Simulation summary

With r2SCAN+rVV10, we obtain for I4/mmm ZrH2(101) on P42/mnm GeO2(100) a shortest film–substrate distance of 2.04 Å and an interface dipole of -1.98 eV. Calculations on WSi<sub>2</sub>(110) (I4/mmm)/BaCu<sub>2</sub>S<sub>2</sub>(001) (Pnma) with r2SCAN+rVV10 yield a shortest film–substrate distance of 2.23 Å and an interface dipole of -0.65 eV. With r2SCAN+rVV10, we obtain for NdSb(100) (Fm-3m)/AlInAs<sub>2</sub>(100) (P-4m2) [zincblende (110)] a shortest film–substrate distance of 2.93 Å and an interface dipole of -0.486 eV. With r2SCAN+rVV10, we obtain for Mo(100) (Im-3m)/BiScO<sub>3</sub>(010) (Cc) a shortest film–substrate distance of 1.93 Å. With r2SCAN+rVV10, we obtain for Ta(110) (Im-3m)/HfS<sub>2</sub>(0001) (P-3m1) a shortest film–substrate distance of 2.39 Å and an interface dipole of -0.19 eV. With r2SCAN+rVV10, we obtain for NbRu(101) (P4/mmm)/PbClF(001) (P4/nmm) a shortest film–substrate distance of 2.41 Å and an interface dipole of -0.795 eV. Calculations on MoP<sub>2</sub>(010) (Cmc2<sub>1</sub>)/Zn<sub>2</sub>SnO<sub>4</sub>(011) (Imma) [spinel (111)] with r2SCAN+rVV10 yield a shortest film–substrate distance of 2.15 Å and an interface dipole of -1.23 eV. With r2SCAN+rVV10, we obtain for In(110) (I4/mmm)/CaH<sub>2</sub>(100) (Pnma) a shortest film–substrate distance of 1.99 Å and an interface dipole of 0.38 eV. With r2SCAN+rVV10, we obtain for Fm-3m ScS(100) on Fm-3m MgO(100) a shortest film–substrate distance of 2.23 Å and an interface dipole of 0.90 eV. With r2SCAN+rVV10, we obtain for BaMg<sub>2</sub>Sb<sub>2</sub>(0001) (P-3m1)/SiO<sub>2</sub>(101) (P4<sub>1</sub>2<sub>1</sub>2) a shortest film–substrate distance of 1.96 Å and an interface dipole of -2.50 eV. With r2SCAN+rVV10, we obtain for P3221 SiO2(01-11) on P3121 AlAsO4(01-12) a shortest film–substrate distance of 1.59 Å. Calculations on CuAl(11-2) (C2/m)/AlSb(110) (F-43m) with r2SCAN+rVV10 yield a shortest film–substrate distance of 2.53 Å and an interface dipole of -0.09 eV. With r2SCAN+rVV10, we obtain for P6/mmm YSi2(10-10) on I-4 ZnAl2Se4(001) a shortest film–substrate distance of 2.46 Å and an interface dipole of -1.10 eV. Calculations on Pd<sub>3</sub>Te<sub>2</sub>(010) (Cmcm)/KCl(100) (Fm-3m) with r2SCAN+rVV10 yield a shortest film–substrate distance of 2.69 Å and an interface dipole of 1.08 eV. With r2SCAN+rVV10, we obtain for Fm-3m Cu(111) on P-6m2 InSe(0001) a shortest film–substrate distance of 2.42 Å and an interface dipole of 0.278 eV. Calculations on ZrGe<sub>2</sub>(021) (Cmcm)/Ge<sub>2</sub>Sb<sub>2</sub>Te<sub>5</sub>(0001) (P-3m1) with r2SCAN+rVV10 yield a shortest film–substrate distance of 2.93 Å and an interface dipole of 0.313 eV. Calculations on ScPt<sub>3</sub>(100) (Pm-3m)/Bi<sub>2</sub>GeO<sub>5</sub>(110) (Cmc2<sub>1</sub>), coincidence cell 3 with r2SCAN+rVV10 yield a shortest film–substrate distance of 1.97 Å and an interface dipole of 1.01 eV. Calculations on TiN(100) (Fm-3m)/NaCl(100) (Fm-3m) with r2SCAN+rVV10 yield a shortest film–substrate distance of 2.97 Å and an interface dipole of 0.171 eV. With r2SCAN+rVV10, we obtain for I4/mmm MoSi2(001) on R-3m BaSiF6(10-10) a shortest film–substrate distance of 1.88 Å and an interface dipole of 0.931 eV. Calculations on ErSb(100) (Fm-3m)/RuIn<sub>3</sub>(001) (P4<sub>2</sub>/mnm) with r2SCAN+rVV10 yield a shortest film–substrate distance of 2.85 Å and an interface dipole of 0.00353 eV. With r2SCAN+rVV10, we obtain for TiRe(100) (Pm-3m)/LuNbO<sub>4</sub>(110) (C2/c) a shortest film–substrate distance of 2.01 Å and an interface dipole of 1.92 eV. With r2SCAN+rVV10, we obtain for SiO<sub>2</sub>(10-10) (P3<sub>2</sub>21)/SnO<sub>2</sub>(100) (P4<sub>2</sub>/mnm) a shortest film–substrate distance of 1.66 Å. With r2SCAN+rVV10, we obtain for Bi<sub>3</sub>Se<sub>4</sub>(0001) (R-3m)/HfSe<sub>2</sub>(0001) (P-3m1) a shortest film–substrate distance of 3.51 Å and an interface dipole of -0.370 eV. Calculations on I4/mmm NbPd3(112) on F-43m BN(110) with r2SCAN+rVV10 yield a shortest film–substrate distance of 2.13 Å and an interface dipole of -0.22 eV.